DFT results

Compound, Space group, System, Theory, Remark, Result
hexagonal La2O3, -, pair made of oxygen-site nitrogen and a lanthanum vacancy, HSE06, the host may rearrange around N_O–v_La(0), transition level above valence band (+1/0) 2.48 eV; transition level below conduction band (+1/0) 2.82 eV; transition level above valence band (0/-3) 2.71 eV; transition level below conduction band (0/-3) 2.59 eV
ZnAs, Pbca, Ge on As's site, DD-RSH-CAM, -, transition level above valence band (0/-1) 0.00 eV; transition level below conduction band (0/-1) 0.86 eV
wurtzite AlN, P63mc, Sb on Al's site, HSE06, further charges may be stable, transition level above valence band (+2/0) 3.24 eV; transition level below conduction band (+2/0) 2.36 eV; transition level above valence band (0/-2) 4.78 eV; transition level below conduction band (0/-2) 0.82 eV
Ca2Al2Sn2O9, Pbcn, aluminum-site silicon, DD-RSH-CAM, further charges may be stable, transition level above valence band (+1/-1) 6.23 eV; transition level below conduction band (+1/-1) 0.42 eV